First-principles data

[r²SCAN+DMFT at 600 K with a fixed double counting] Co7ZnB4 (No. 38): relative change in ρ at one-tenth of the assumed scattering rate = 47 %
[r²SCAN+DMFT at 600 K with a fixed double counting] Mn2FeAl3 (No. 123): relative change in ρ at one-tenth of the assumed scattering rate = 9 %, DMFT power factor in the paramagnetic state at 600 K = 0.0 μW/(cm K²), paramagnetic DMFT electronic thermal conductivity at 600 K = 11.3 W/(m K)